Simulation summary

In$_{2}$ScYN$_{4}$ (No. 8) by DFT (r2SCAN) => unit-cell volume 206.2 Å³, number of formula units Z 2